Calculated properties

r²SCAN+rVV10 predicts that OsAgLi$_{2}$Cl$_{8}$ (space group No. 2) has a ΔE to next VB (same spin) of 0.41 eV.